Computed values

DFT-r2SCAN predicts that diniobium carbide in P-3m1, trigonal has a width of the hyperbolic energy window of 0.00 eV, a CIELAB chroma of 2, a lightness L* of 77, an a* of 0.00, a CIE 1976 colour parameter b* of 2 and a lowest principal plasma energy of 3.09 eV.
r2SCAN+rVV10 gives KTh2Sb4Te2 in I4/mmm a width of the hyperbolic energy window of 0.38 eV, a CIELAB chroma of 1, a lightness L* of 70, an a* of 1, a CIE 1976 colour parameter b* of 1 and a lowest principal plasma energy of 0.10 eV.
DFT-r2SCAN gives Sn2Cu2Ba in C2/m, monoclinic a width of the hyperbolic energy window of 0.00 eV, a CIELAB chroma of 4, a lightness L* of 76, an a* of -3, a CIE 1976 colour parameter b* of 2 and a lowest principal plasma energy of 3.49 eV.
DFT-r2SCAN gives NiY2O2 in I4/mmm, tetragonal a width of the hyperbolic energy window of 0.00 eV, a CIELAB chroma of 10, a lightness L* of 68, an a* of 8, a CIE 1976 colour parameter b* of 4 and a solar-weighted absorptance of a planar surface of 59 %.
r2SCAN+rVV10 predicts that TlCaNa2 in P4mm, tetragonal has a width of the hyperbolic energy window of 0.00 eV, a CIELAB chroma of 6, a lightness L* of 88, an a* of 1, a CIE 1976 colour parameter b* of 5 and a lowest principal plasma energy of 4.53 eV.
DFT-r2SCAN predicts that Li5Cd3 in P63/mcm has a width of the hyperbolic energy window of 0.00 eV, a CIELAB chroma of 5, a lightness L* of 93, an a* of -1, a CIE 1976 colour parameter b* of 5 and a lowest principal plasma energy of 4.57 eV.
DFT-r2SCAN predicts that Sn2Li in P4/mmm, tetragonal has a width of the hyperbolic energy window of 0.00 eV, a CIELAB chroma of 1, a lightness L* of 96, an a* of 0.00, a CIE 1976 colour parameter b* of 1 and a lowest principal plasma energy of 8.40 eV.
r2SCAN+rVV10 predicts that AuGe2SbTe4 in Cmmm, orthorhombic has a width of the hyperbolic energy window of 0.00 eV, a CIELAB chroma of 2, a lightness L* of 92, an a* of 0.00, a CIE 1976 colour parameter b* of -2 and a lowest principal plasma energy of 3.71 eV.
DFT-r2SCAN predicts that Sn3NiSr in I4mm, tetragonal has a width of the hyperbolic energy window of 0.00 eV, a CIELAB chroma of 4, a lightness L* of 82, an a* of -2, a CIE 1976 colour parameter b* of 4 and a lowest principal plasma energy of 3.79 eV.
DFT-r2SCAN gives Sr6PdCd2 in P-62m a width of the hyperbolic energy window of 0.00 eV, a CIELAB chroma of 13, a lightness L* of 85, an a* of -2, a CIE 1976 colour parameter b* of 13 and a lowest principal plasma energy of 2.45 eV.
r2SCAN+rVV10 gives NiTiCs2H6 in P4/mmm, tetragonal a width of the hyperbolic energy window of 0.33 eV, a CIELAB chroma of 6, a lightness L* of 56, an a* of -2, a CIE 1976 colour parameter b* of 6 and a lowest principal plasma energy of 0.47 eV.
r2SCAN+rVV10 predicts that CsPbSn4 in P6/mmm has a width of the hyperbolic energy window of 2.06 eV, a CIELAB chroma of 1, a lightness L* of 84, an a* of 1, a CIE 1976 colour parameter b* of 1 and a lowest principal plasma energy of 2.03 eV.
DFT-r2SCAN predicts that TcReTi in P3m1, trigonal has a width of the hyperbolic energy window of 0.00 eV, a CIELAB chroma of 2, a lightness L* of 83, an a* of 0.00, a CIE 1976 colour parameter b* of 2 and a lowest principal plasma energy of 4.41 eV.
DFT-r2SCAN predicts that ZnPd2Li3Ge2 in P-4m2, tetragonal has a width of the hyperbolic energy window of 0.00 eV, a CIELAB chroma of 28, a lightness L* of 70, an a* of 28, a CIE 1976 colour parameter b* of 0.00 and a lowest principal plasma energy of 6.22 eV.
r2SCAN+D4 gives HfGeTe in P4/nmm, tetragonal a width of the hyperbolic energy window of 0.50 eV, a CIELAB chroma of 8, a lightness L* of 67, an a* of -1, a CIE 1976 colour parameter b* of -8 and a lowest principal plasma energy of 1.16 eV.
DFT-r2SCAN predicts that AlNiYSi in Cmcm, orthorhombic has a width of the hyperbolic energy window of 0.00 eV, a CIELAB chroma of 3, a lightness L* of 73, an a* of -2, a CIE 1976 colour parameter b* of 3 and a lowest principal plasma energy of 3.82 eV.
DFT-r2SCAN predicts that Au2GaAl3 in I-42d has a width of the hyperbolic energy window of 0.00 eV, a CIELAB chroma of 28, a lightness L* of 66, an a* of 27, a CIE 1976 colour parameter b* of -10 and a lowest principal plasma energy of 7.42 eV.
DFT-r2SCAN gives CuSb2 in Pa-3, cubic a width of the hyperbolic energy window of 0.00 eV, a CIELAB chroma of 3, a lightness L* of 89, an a* of 0.00, a CIE 1976 colour parameter b* of 3 and a lowest principal plasma energy of 5.24 eV.
DFT-r2SCAN predicts that Pd4Na7As in P4/mmm, tetragonal has a width of the hyperbolic energy window of 0.00 eV, a CIELAB chroma of 7, a lightness L* of 83, an a* of 3, a CIE 1976 colour parameter b* of 6 and a lowest principal plasma energy of 3.73 eV.
r2SCAN+rVV10 gives ZnCa2SiI in R3m, rhombohedral a width of the hyperbolic energy window of 0.00 eV, a CIELAB chroma of 7, a lightness L* of 68, an a* of -3, a CIE 1976 colour parameter b* of -7 and a lowest principal plasma energy of 1.49 eV.
r2SCAN+rVV10 gives Co2LuSiC in Cmcm, orthorhombic a width of the hyperbolic energy window of 0.00 eV, a CIELAB chroma of 3, a lightness L* of 77, an a* of 1, a CIE 1976 colour parameter b* of 3 and a lowest principal plasma energy of 2.83 eV.
DFT-r2SCAN predicts that Ni2HfSi2 in I4/mmm, tetragonal has a width of the hyperbolic energy window of 0.00 eV, a CIELAB chroma of 4, a lightness L* of 72, an a* of -1, a CIE 1976 colour parameter b* of 4 and a lowest principal plasma energy of 4.78 eV.
DFT-r2SCAN predicts that RuReW5Ta3 in P4mm, tetragonal has a width of the hyperbolic energy window of 0.00 eV, a CIELAB chroma of 4, a lightness L* of 78, an a* of 3, a CIE 1976 colour parameter b* of 2 and a lowest principal plasma energy of 3.10 eV.
DFT-r2SCAN gives ZnCdLi in P3m1, trigonal a width of the hyperbolic energy window of 0.00 eV, a CIELAB chroma of 7, a lightness L* of 82, an a* of 4, a CIE 1976 colour parameter b* of -6 and a lowest principal plasma energy of 6.87 eV.
DFT-r2SCAN predicts that Na2Hg3PbBi4 in P4/mmm has a width of the hyperbolic energy window of 0.00 eV, a CIELAB chroma of 3, a lightness L* of 85, an a* of 0.00, a CIE 1976 colour parameter b* of -3 and a lowest principal plasma energy of 1.98 eV.
DFT-r2SCAN gives ThTe4 in P4/nmm, tetragonal a width of the hyperbolic energy window of 1.66 eV, a CIELAB chroma of 7, a lightness L* of 75, an a* of 2, a CIE 1976 colour parameter b* of 6 and a lowest principal plasma energy of 0.21 eV.